{"compound": "BaCa2Sb2", "space_group": "P-3m1", "method": "r2SCAN meta-GGA", "lowest optical phonon at the zone centre (negative if imaginary) [cm⁻¹]": 72.27, "mean linear thermal expansion coefficient at 300 K [10⁻⁶/K]": 12.60, "thermal expansion coefficient across the c axis at 300 K [10⁻⁶/K]": 11.19, "thermal expansion coefficient along the c axis at 300 K [10⁻⁶/K]": 15.43, "mean Grüneisen parameter at 300 K": 1.160, "heat capacity at constant pressure at 300 K [J/(mol K)]": 122.55}
{"compound": "Bi2Zn2Sr", "space_group": "Fmmm", "method": "r²SCAN+rVV10", "energy above hull [meV/atom]": 118, "cohesive energy [eV/atom]": 2.42, "states at Fermi level [per eV per atom]": 0.25, "unenhanced Sommerfeld coefficient [mJ/(mol K²)]": 2.90, "density [g/cm³]": 7.87, "formation energy with spin-orbit coupling [eV/atom]": -0.322}
{"compound": "CuPd2Ta", "space_group": "P4/mmm", "system": "(110) surface plane, 4.0 Å film", "method": "PBEsol+DMFT", "electronic heat capacity coefficient γ [mJ/(mol K²)]": 7.824}
{"compound": "RhRu2Y3", "space_group": "Cmmm", "method": "r2SCAN meta-GGA", "energy above hull [meV/atom]": 13, "cohesive energy [eV/atom]": 5.57, "states at Fermi level [per eV per atom]": 0.53, "unenhanced Sommerfeld coefficient [mJ/(mol K²)]": 7.44, "density [g/cm³]": 8.07}
{"compound": "Y3Ir2PtIn3", "space_group": "P-62m", "method": "r2SCAN meta-GGA", "energy above hull [meV/atom]": 6, "cohesive energy [eV/atom]": 5.29, "states at Fermi level [per eV per atom]": 0.57, "unenhanced Sommerfeld coefficient [mJ/(mol K²)]": 12.15, "density [g/cm³]": 10.29, "formation energy with spin-orbit coupling [eV/atom]": -0.890}
{"compound": "BaAuSn", "space_group": "P-6m2", "method": "r2SCAN meta-GGA", "energy above hull [meV/atom]": 28, "cohesive energy [eV/atom]": 3.69, "states at Fermi level [per eV per atom]": 0.56, "unenhanced Sommerfeld coefficient [mJ/(mol K²)]": 3.96, "density [g/cm³]": 8.01, "formation energy with spin-orbit coupling [eV/atom]": -0.786}
{"compound": "Mg23La6P", "space_group": "Fm-3m", "method": "r2SCAN meta-GGA", "isochoric heat capacity (50 K) [J/(mol K)]": 204, "isochoric heat capacity (100 K) [J/(mol K)]": 471, "isochoric heat capacity (200 K) [J/(mol K)]": 657, "isochoric heat capacity (298 K) [J/(mol K)]": 705, "isochoric heat capacity (600 K) [J/(mol K)]": 738, "isochoric heat capacity (1000 K) [J/(mol K)]": 744}
{"compound": "VWTa2Te8", "space_group": "P3m1", "system": "-1.6% biaxial strain in the (0001) plane", "method": "PBEsol+DMFT", "electronic heat capacity coefficient γ [mJ/(mol K²)]": 37.46}